First-principles data

## SrAg<sub>2</sub>Al (Pnma)
r2SCAN meta-GGA results
bulk modulus: 57 GPa

## Ca<sub>2</sub>PdPt (P4/mmm)
r2SCAN meta-GGA results
nearest neighbours (Ca–Pd): 3.01 Å
nearest neighbours (Ca–Pt): 3.01 Å

## C6H8O4Zn (P2/c)
r²SCAN+rVV10 shifted to the HSE06 gap results
onset of direct absorption at 1 per μm: 7.15 eV
theoretical onset above band gap: 0.28 eV
onset of direct absorption at 10 per μm: 7.35 eV
direct absorption at 589 nm: 0.00 per μm
efficiency of an ideal solar cell 0.5 μm thick by direct absorption: 0.0 %

## Rb<sub>2</sub>LiTaTe<sub>4</sub> (Fddd)
r²SCAN+rVV10 results
field gradient Vzz (Te): 1.60 ×10²¹ V/m²
field gradient's asymmetry (Te): 0.80

## Y2RhPd (Fm-3m)
r2SCAN meta-GGA results
bulk modulus: 106 GPa

## AgZr2(PO4)3 (R-3c), electrons
r²SCAN with spin–orbit coupling results
remark: The electrons are so heavy that they may hop rather than move in bands, which the calculation assumes
Seebeck coefficient at 900 K (doping 1e+18 per cm³): -827 μV/K
Seebeck coefficient at 900 K (doping 1e+19 per cm³): -629 μV/K
Seebeck coefficient at 900 K (doping 1e+20 per cm³): -431 μV/K
Seebeck coefficient at 900 K (doping 1e+21 per cm³): -237 μV/K

## TiFeCoSi (F-43m), +1.5% biaxial strain in the (001) plane
MS-B86bl results
theoretical band gap: 0.00 eV

## SnZnGe<sub>2</sub>O<sub>6</sub> (R3), R3 order with 100% unlike pairs
DFT (PBEsol) results
density of states within about 0.4 eV of the Fermi level: 0.133 states/eV per atom

## Co<sub>21</sub>Sn<sub>2</sub>B<sub>6</sub> (Fm-3m)
r2SCAN meta-GGA results
highest mode slope: 5.5 cm-1/GPa
highest mode Gruneisen parameter: 2.05
bulk modulus: 210 GPa

## K3Sn2Br7 (I4/mmm)
HSE06 hybrid DFT results
theoretical least direct gap: 1.24 eV
theoretical band gap with spin-orbit coupling: 1.02 eV
theoretical least direct gap with spin-orbit coupling: 1.02 eV

## Sc<sub>4</sub>AgIn<sub>3</sub> (P4/mmm)
r2SCAN meta-GGA results
electrons per atom (filled shells, Sc 3d): 1.9
band centre from the Fermi level (filled shells, Sc 3d): -1.57 eV
electrons per atom (filled shells, Ag 4d): 9.7
band centre from the Fermi level (filled shells, Ag 4d): -5.38 eV
electrons per atom (filled shells, In 5s): 1.2
band centre from the Fermi level (filled shells, In 5s): -5.97 eV

## PuCu<sub>2</sub> (Imma)
r2SCAN meta-GGA results
bulk modulus: 83 GPa

## SrCuTeF (P4/nmm), Li on Sr's site, in the growth that favours it most
r²SCAN with HSE06 band edges results
formation energy with Fermi level at valence band top (charge 0): 0.93 eV
formation energy with Fermi level at valence band top (charge -1): 1.01 eV

## Ag<sub>2</sub>ZnIn<sub>2</sub>S<sub>5</sub> (Cm)
HSE06 with spin–orbit coupling results
undoped Seebeck coefficient with scattering by density of states (900 K): -691 μV/K

## Pt<sub>6</sub>ZnSb (Fm-3m)
r2SCAN meta-GGA results
states at Fermi level with spin-orbit coupling: 0.45 per eV per atom

## trigonal Fe<sub>3</sub>B<sub>7</sub>O<sub>13</sub>Cl boracite, at 300 K
r²SCAN+U results
cubic forces at classical thermal displacements percent of harmonic: 11
four phonon percent of heat carrying phonons scattering: 4
tunnelling percent of conductivity: 6

## YPt<sub>9</sub>In<sub>2</sub> (P4/mmm)
r2SCAN meta-GGA results
field gradient Vzz (Y): -0.03 ×10²¹ V/m²
field gradient Vzz (In): -0.27 ×10²¹ V/m²
field gradient's asymmetry (In): 0.00
quadrupole coupling size (In): 4.98 MHz
highest NQR line (In): 0.830 MHz

## Rh<sub>4</sub>Pt<sub>4</sub>In (I4/mmm)
r2SCAN meta-GGA results
permittivity at 633 nm (ε1): -18
permittivity at 633 nm (ε2): 26

## Ca<sub>2</sub>PdO<sub>4</sub> (Pbam), vanadium replacing Pd
r²SCAN with HSE06 band edges results
remark: further charges may be stable
transition level above valence band (+1/0): 1.42 eV
transition level below conduction band (+1/0): 1.02 eV

## InGa<sub>2</sub>Se<sub>2</sub> (R3m)
r2SCAN meta-GGA results
lowest optical phonon at the zone centre (negative if imaginary): 62.30 cm⁻¹

## fcc Ir
r²SCAN+SOC results
density of states within about 0.4 eV of the Fermi level: 0.910 states/eV per atom

## CaC2-III (C2/m)
r2SCAN meta-GGA results
magnetic moment: 0.00 μB/atom

## La<sub>3</sub>Cu<sub>6</sub>Ga<sub>5</sub> (Immm)
r2SCAN meta-GGA results
states at the Fermi level: 0.61 per eV per atom

## Au<sub>2</sub>GaSn<sub>2</sub> (Cmc2<sub>1</sub>), +1.2% uniaxial strain along [010]
HSE06 hybrid DFT results
volume: 24.3 Å³/atom